CdZn4S3Te2 [Imm2, no. 44] | HSE06 hybrid DFT | cell volume (20 atoms): 488.2 Å³
MgZn3O4 [Cm] | r2SCAN meta-GGA | cell volume V: 189.3 Å³ | number of formula units Z: 2